Computed values

At the r2SCAN meta-GGA level, TiW₃ [Fm3̄m] shows an interband contribution to ε2 at 0.5 eV of 67, an interband contribution to ε2 at 0.75 eV of 26, an interband contribution to ε2 at 1 eV of 16, an interband contribution to ε2 at 1.25 eV of 20, an interband contribution to ε2 at 1.5 eV of 24 and an interband contribution to ε2 at 2 eV of 21.
At the r2SCAN+rVV10 level, the Ca (001)/HfO₂ (001) (baddeleyite type) interface shows a film–substrate separation of 1.34 Å.
At the r2SCAN+U level, MgCoF4 [I-42m] shows a Co NQCC (absolute value) of 67.1 MHz and a maximum cobalt nuclear quadrupole resonance (NQR) frequency of 14.2 MHz.
At the r2SCAN meta-GGA level, PuB6 [Pm-3m] shows a Fermi-level DOS projected onto Pu 6d orbitals (per eV per Pu atom) of 0.072, a Fermi-level DOS projected onto Pu 5f orbitals (per eV per Pu atom) of 2.22 and a Fermi-level DOS projected onto B 2p orbitals (per eV per B atom) of 0.031.
According to r2SCAN with HSE06 band edges, fluorine incorporated on the oxygen sublattice in lanthanum niobate [I4₁/a] (Δμ at the growth limit of lowest defect ΔHf) has a ΔEf(q = +1) with the Fermi energy at the VBM of -2.97 eV and a ΔEf(q = 0) with the Fermi energy at the VBM of 1.31 eV.
At the r2SCAN's bands fitted to HSE06's (with spin-orbit coupling) level, strontium orthogermanate [P2₁/c] shows an electronic band gap used (HSE06 hybrid functional, spin-orbit effects included) of 5.52 eV.
At the r2SCAN meta-GGA level, the (10-17) surface of EuB2O4 [R-3] shows a specific surface energy of 0.5 J m⁻².
At the r2SCAN+rVV10 level, Ba(SeH)I [C2/m] shows a 5p orbital population per I atom (occupied states) of 5.8 and an occupied I 5p band center relative to the valence band maximum of -1.54 eV.
At the CHGNet 0.3.0 (machine-learned potential) level, Hf₂ZrTiO₈ [Cmm2] ((001) biaxial strain, ε = +2.4%) shows a strain energy Es of 14.31 meV per atom and an average in-plane stress (tensile positive) of 7.591 GPa.
At the r2SCAN meta-GGA level, La₃Ni₂In₃ [C2/m] shows a lightness (L*) of 79, a CIE a* of 0.00, a CIELAB yellow-blue coordinate b* of 1 and a metric chroma C*ab of 1.
At the r2SCAN meta-GGA level, LaAgZn₂ [F4̄3m] shows a R(450 nm) of 45 %, a R(550 nm) of 62 %, a R(633 nm) of 69 % and a R(650 nm) of 72 %.
At the r2SCAN meta-GGA level, Mg₁₆PtZn₁₂ [Cm] shows a closest Zn–Zn contact distance of 2.54 Å, a minimum magnesium–platinum bond distance d_min of 2.70 Å, a minimum magnesium–zinc bond distance d_min of 2.74 Å and a closest Mg–Mg contact distance of 2.91 Å.
At the r2SCAN+rVV10 level, Tl₂ZnGeS₄ [I4̄2m] shows a me* of 0.35 m0.
At the DD-r2SCANH level, neutral oxygen at an interstitial site in cadmium sulphide [R3m] (supercell of 40 atoms) shows a calculated largest spacing between adjacent energy levels near the Fermi level of 2.142 eV and a calculated ε(lowest unoccupied) − ε(highest occupied) of 2.142 eV. In the lab, undoped CdS (wurtzite, P63mc) shows a band gap of 2.41 eV (300 K).
At the r2SCAN meta-GGA level, MnCoAlB₂ [Amm2] shows a net magnetic moment μ of 0.0 μ_B/atom.
According to r2SCAN meta-GGA, Ca₄Rh₂Ag [I4/mmm] has an electric field gradient Vzz at Ca of 3.17 ×10²¹ V/m², an EFG asymmetry parameter η at the Ca site of 0.83, a Ca NQCC (absolute value) of 3.13 MHz, a maximum calcium nuclear quadrupole resonance (NQR) frequency of 0.621 MHz, an electric field gradient Vzz at Rh of -5.61 ×10²¹ V/m² and an EFG asymmetry parameter η at the Rh site of 0.31.